We ran r2SCAN on Ba2NF (Fd-3m) and found that its energy above hull is 0.0 meV/atom, its cohesive energy is 4.40 eV/atom and its density is 5.58 g/cm³.